Formula & Symmetry & Case & Method & Remark & Result & experiment \\
\hline
Sr2GaSbO6 & I4/m & Li on Sr's site & r2SCAN with HSE06 band edges & further charges may be stable & (0/1-) thermodynamic transition level above the valence band edge 0.80 eV; (0/1-) thermodynamic transition level below the conduction band edge 2.44 eV & - \\
tetradymite-type Bi2Te2Se & R-3m & F on Te's site & r2SCAN+rVV10 with HSE06 band edges & further charges may be stable & (1+/0) thermodynamic transition level above the valence band edge 0.70 eV; (1+/0) thermodynamic transition level below the conduction band edge 0.00 eV & - \\
CaBi$_2$O$_4$ & C2/m, No. 12 & Bi$_{i}$ defect & r2SCAN with HSE06 band edges & further charges may be stable & (3+/1-) thermodynamic transition level above the valence band edge 2.52 eV; (3+/1-) thermodynamic transition level below the conduction band edge 0.40 eV; (1-/2-) thermodynamic transition level above the valence band edge 2.64 eV; (1-/2-) thermodynamic transition level below the conduction band edge 0.27 eV; (2-/3-) thermodynamic transition level above the valence band edge 2.80 eV; (2-/3-) thermodynamic transition level below the conduction band edge 0.11 eV & - \\
HgBeS$_2$ & I$\bar{4}$2d, No. 122 & v$_{S}$ defect & DD-RSH-CAM & - & (2+/0) thermodynamic transition level above the valence band edge 1.37 eV; (2+/0) thermodynamic transition level below the conduction band edge 1.48 eV & - \\
Li2O & Pnma & S on O's site & r2SCAN with HSE06 band edges & further charges may be stable & (1+/0) thermodynamic transition level above the valence band edge 1.12 eV; (1+/0) thermodynamic transition level below the conduction band edge 6.37 eV; (0/1-) thermodynamic transition level above the valence band edge 7.12 eV; (1-/2-) thermodynamic transition level above the valence band edge 7.31 eV & - \\
wurtzite zinc monoxide & P6$_3$mc, No. 186 & Sn$_{Zn}$-Mg$_{Zn}$ complex & HSE06 & - & (2+/1+) thermodynamic transition level above the valence band edge 2.32 eV; (2+/1+) thermodynamic transition level below the conduction band edge 0.21 eV & - \\
Ca$_3$MgO$_4$ & Cmmm, No. 65 & Li$_{Mg}$ defect & DD-RSH-CAM & further charges may be stable & (1+/0) thermodynamic transition level above the valence band edge 1.31 eV; (1+/0) thermodynamic transition level below the conduction band edge 6.00 eV; (0/1-) thermodynamic transition level above the valence band edge 1.68 eV; (0/1-) thermodynamic transition level below the conduction band edge 5.63 eV & - \\
Sr2ScSbO6 & P21/c & N on O's site, site 4e at 0.31 0.23 0.03 & DD-RSH-CAM & - & (1+/0) thermodynamic transition level above the valence band edge 2.56 eV; (1+/0) thermodynamic transition level below the conduction band edge 4.77 eV; (0/1-) thermodynamic transition level above the valence band edge 3.44 eV; (0/1-) thermodynamic transition level below the conduction band edge 3.90 eV & - \\
half-Heusler ScAuSn & - & Sb$_{Sn}$ defect & HSE06 & further charges may be stable & (1+/0) thermodynamic transition level above the valence band edge 0.29 eV; (1+/0) thermodynamic transition level below the conduction band edge 0.02 eV & - \\
CaMg$_2$N$_2$ (calcium magnesium nitride) & P$\bar{3}$m1, No. 164 & v$_{Ca}$ defect & HSE06 & further charges may be stable & (1-/2-) thermodynamic transition level above the valence band edge 0.48 eV; (1-/2-) thermodynamic transition level below the conduction band edge 2.78 eV & - \\
V$_2$O$_5$ (vanadia) & Cc, No. 9 & Si$_{V}$ defect, at (0, 0.13, 0), Wyckoff 4a & r2SCAN with HSE06 band edges & - & (0/1-) thermodynamic transition level above the valence band edge 0.73 eV; (0/1-) thermodynamic transition level below the conduction band edge 2.24 eV & - \\
zincblende gallium monophosphide & F$\bar{4}$3m, No. 216 & C$_{P}$ defect & r2SCAN with HSE06 band edges & - & (0/1-) thermodynamic transition level above the valence band edge 0.06 eV; (0/1-) thermodynamic transition level below the conduction band edge 2.21 eV & GaP (F-43m): defect level above the valence band 54 meV (for C, acceptor, P site, low temperature); GaP (zincblende, F-43m): defect level above the valence band 0.0543 eV (for C, shallow acceptor, P site) \\